Computed values

PtS2TeY4 (P2/m) by r²SCAN → Bader partial charge averaged over Y sites 1.76 e, Bader partial charge averaged over Pt sites -2.28 e, Bader partial charge averaged over Te sites -1.47 e, Bader partial charge averaged over S sites -1.64 e
Al6C3N2 (R-3m), conduction-band electrons by r²SCAN with spin–orbit coupling (remark: The undoped crystal's own electrons and holes change the coefficient by 10 μV/K or more up to 10²⁰ per cm³ at 300 K, up to 10²⁰ at 600 K and up to 10²⁰ at 900 K, and the second set's often at heavier doping and lower temperature too. Those values hang on the gap, and on giving electrons and holes the same relaxation time. r2SCAN can close a real gap. HSE06 gives these bands a gap of 0.40 eV) → thermopower at 600 K for a doping level of 1e+18 cm⁻³ -81 μV K⁻¹, thermopower at 600 K for a doping level of 1e+19 cm⁻³ -82 μV K⁻¹, thermopower at 600 K for a doping level of 1e+20 cm⁻³ -94 μV K⁻¹, thermopower at 600 K for a doping level of 1e+21 cm⁻³ -43 μV K⁻¹
KMo3S3 (P63/m) by r²SCAN → volume-normalised absorption cross-section of a small spherical particle in water over 400–700 nm 4.9 μm²/μm³, volume-normalised absorption cross-section of a small spherical particle in water over 700–1350 nm 0.90 μm²/μm³
Ca2RhTiO6 (P21/c), at 300 K by r²SCAN → phonon frequency below which 50% of the heat is carried for a grain size of 100 nm 99 cm-1, phonon frequency below which 90% of the heat is carried for a grain size of 100 nm 218 cm-1
cubic TaN (100) on top of t-ZrO2 (001) by r²SCAN+rVV10 → minimum atom–atom distance between film and substrate 2.06 Å, interfacial dipole energy -1.19 eV
AlO6RuSr (P312), (11-20) slab, 10.0 Å thick film by r²SCAN (remark: doubtful: the gap is so narrow that the bands may be crossed or inverted) → calculated VBM–CBM gap 0.13 eV
Mg2Pt8As (P4/mmm) by r²SCAN (remark: metallic, and in good metals electrons carry most of the heat) → B/G 2.63, longitudinal sound velocity 4.33 km/s, shear wave velocity 2.18 km/s, v_m 2.44 km/s, characteristic Debye temperature Θ 290 K, minimum phonon thermal conductivity 0.77 W/m-K
BaAg2SiSeS3 (Cm) by HSE06 → calculated VBM–CBM gap 1.82 eV
CoFe2Ge8Ni (Immm), biaxially strained by -0.8% in the (010) plane by HSE12s → calculated VBM–CBM gap 0.00 eV
CoFeGa2Hf2Ir2 (P-4m2) by r²SCAN → DOS(E_F) (with SOC) 0.32 per eV per atom
F2O3Si2 (P321) by G0W0@r²SCAN → calculated smallest vertical QP gap minus fundamental QP gap (G₀W₀ without e–h interaction) 0.24 eV
BiFeO3 (R3m) by r²SCAN+U → energy above hull (E_hull) 23 meV atom⁻¹, mass density 7.99 g cm⁻³, formation energy per atom including spin-orbit coupling -1.429 eV/atom; vs experiment: BiFeO3 (R3c): density = 8.39 g/cm³ (polycrystal, X-ray)
IrY (P63/mmc) by PBEsol+U (remark: doubtful) → average DOS within approximately ±0.2 eV of the Fermi level 0.973 states/eV per atom
MgGeSbAs (I212121), 1 + 1 superlattice by HSE06 → electron band mass 0.09 m₀
Pd2Sr2Zn (Immm) by r²SCAN → elastic stiffness constant C11 103 GPa, elastic stiffness constant C12 49.2 GPa, elastic stiffness constant C13 34.6 GPa, elastic stiffness constant C22 86.5 GPa, elastic stiffness constant C23 28.9 GPa, elastic stiffness constant C33 84.3 GPa
glassy S0.62Si0.2Ag0.18 by r²SCAN with HSE06's shift (remark: a learned potential made the glass) → refractive index n at λ = 1550 nm 2.241
HfMoO4 (I41/amd) by r²SCAN+U → N_v at room temperature 1.4e+20 per cm³, spacing between the uppermost valence band and the next one of like spin 0.04 eV, energy separation between the spin-up and spin-down valence-band maxima 0.42 eV
Co4Ge4Ta (C2/m) by r²SCAN → mass density 9.98 g cm⁻³, energy relative to competing phases 236 meV atom⁻¹, cohesive energy per atom 4.70 eV/atom, D(E_F) 0.34 per eV per atom
AgGa2La2 (C2/m) by r²SCAN → cell volume per atom 25.6 Å3/atom
Co2MgV (P4/mmm) by r²SCAN → 450 nm reflectance 61 %, 550 nm reflectance 57 %, 633 nm reflectance 59 %, 650 nm reflectance 59 %
B1 KF (100)/tetragonal CuGaS2 (101) by r²SCAN+rVV10 with HSE06 band edges → ΔE_v (KF relative to CuGaS2) -3.10 eV, ΔE_c (KF relative to CuGaS2) 3.12 eV
BaCl2·H2O (Pnma), conduction-band electrons by r²SCAN with spin–orbit coupling → thermopower at room temperature for a doping level of 1e+18 cm⁻³ -396 μV K⁻¹, thermopower at room temperature for a doping level of 1e+19 cm⁻³ -210 μV K⁻¹, thermopower at room temperature for a doping level of 1e+20 cm⁻³ -91 μV K⁻¹, thermopower at room temperature for a doping level of 1e+21 cm⁻³ -26 μV K⁻¹
Cr4Ta5 (I4/mmm) by r²SCAN → mass density 13.61 g cm⁻³, average nearest-neighbor distance ⟨d_NN⟩ 2.624 Å, lattice parameter a 9.371 Å, length of lattice vector c 3.093 Å, average Ta-site bond length (14 nearest neighbors) 2.896 Å
cubic YH2 (111) on top of rhombohedral Al2O3 (0001) by r²SCAN+rVV10 → minimum atom–atom distance between film and substrate 1.75 Å, interfacial dipole energy -0.22 eV
Nowotny–Juza LiPZn by r²SCAN → B_0 70 GPa
C24H24B2O6 (P-1) by r²SCAN+rVV10 → V_zz(B) 2.55 ×10²¹ V/m², B quadrupolar asymmetry parameter η_Q 0.92, B quadrupolar coupling magnitude 2.51 MHz, highest ν_NQR(B) 1.42 MHz
Rh2O3 (Pbcn) by r²SCAN → high-frequency dielectric constant ε_∞ (r2SCAN) 14.79
C7MoSc12 (R-3) by r²SCAN → unscreened Drude plasma energy 1.70 eV, lowest of the three principal unscreened plasma energies 1.64 eV, lowest plasmon energy ħω_pl 13.41 eV, solar absorptance α_s (opaque) 55 %, daylight transmission at 10 nm thickness 38 %, width of the hyperbolic frequency range 0.00 eV
C20H16N2O8 (P-1) by r²SCAN+rVV10 → electron band mass 3.50 m₀
Ca2NNbO3 (Cmc21) by r²SCAN → maximum Pockels coefficient r_max 15.6 pm/V, largest product of the cubed refractive index and the Pockels coefficient 164 pm/V, max. EO figure of merit n³r/ε_r (ε_r parallel to the field) 8.98 pm/V
LaAgTiO4 (P4/nmm), electrons by HSE06 with spin–orbit coupling → thermopower at room temperature for a doping level of 1e+18 cm⁻³ -469 μV K⁻¹, thermopower at room temperature for a doping level of 1e+19 cm⁻³ -275 μV K⁻¹, thermopower at room temperature for a doping level of 1e+20 cm⁻³ -105 μV K⁻¹
BaTe8Ti4 (R-3m) by r²SCAN with spin–orbit coupling → total spin magnetisation (μ₀M_spin) 0.06 T